DFT results

GFN1-xTB (tight binding) gives InGa2SbN4 (R3m) a lowest optical phonon at the zone centre (negative if imaginary) of -70.74 cm⁻¹.
rVV10 gives InSeI (indium selenoiodide) (C2/m) (remark: doubtful: it relaxed to a cell whose proportions differ from the given one's by over 8%) a lowest optical phonon at the zone centre (negative if imaginary) of 25.02 cm⁻¹.
GGA-PBEsol gives Ca2Ag2SeTeF2 (P4mm) a lowest optical phonon at the zone centre (negative if imaginary) of 49.72 cm⁻¹.
PET-OMat-S+D3(BJ) (machine-learned potential) gives rhombohedral indium monoselenide (external pressure of 1.5 GPa) a lowest optical phonon at the zone centre (negative if imaginary) of 31.55 cm⁻¹.
GGA-PBEsol predicts that ordered Ge2.5Si1.5C3 (Cm) has a lowest optical phonon at the zone centre (negative if imaginary) of 90.13 cm⁻¹.
r²SCAN gives ordered In0.75Ga0.25P0.75As0.25 (Amm2) (ε_biax = +3% in the (001) plane) a lowest optical phonon at the zone centre (negative if imaginary) of 54.14 cm⁻¹.
GGA-PBEsol gives CaMgZnAl (F-43m) a lowest optical phonon at the zone centre (negative if imaginary) of 116.5 cm⁻¹.
Stillinger-Weber (force field) predicts that CdHg3TeSe3 (Cm) has a lowest optical phonon at the zone centre (negative if imaginary) of 63.60 cm⁻¹.
HSE06 gives AlB2-type hafnium diboride (P6/mmm) (uniaxially strained by +3% along [11-20]) a lowest optical phonon at the zone centre (negative if imaginary) of 433.4 cm⁻¹.
PET-OMAD-S (machine-learned potential) predicts that Rb2SnMg2Te4 (C2/m) has a lowest optical phonon at the zone centre (negative if imaginary) of 41.03 cm⁻¹.
r²SCAN predicts that hcp cobalt ([1-100] axis strained by +2%, remaining dimensions unchanged) (remark: doubtful: the result may have an error that comes from the set-up or the analysis) has a lowest optical phonon at the zone centre (negative if imaginary) of -294.4 cm⁻¹.
rVV10 gives C2F6O3 (P-1) (at 3 GPa) a lowest optical phonon at the zone centre (negative if imaginary) of 53.78 cm⁻¹.
GGA-PBEsol gives TiFeCoIn (F-43m) a lowest optical phonon at the zone centre (negative if imaginary) of 229.2 cm⁻¹.
HSE06 predicts that ordered Cs0.5K0.5CdAs0.25P0.75 (Cm) has a lowest optical phonon at the zone centre (negative if imaginary) of 41.05 cm⁻¹.
bond-order (force field) predicts that ordered Cd0.75Zn0.25Te (Amm2) (uniaxially strained by -1.5% along [100]) has a lowest optical phonon at the zone centre (negative if imaginary) of 49.20 cm⁻¹.
GAM gives MgPd3Ag2 (P-3m1) a lowest optical phonon at the zone centre (negative if imaginary) of 91.79 cm⁻¹.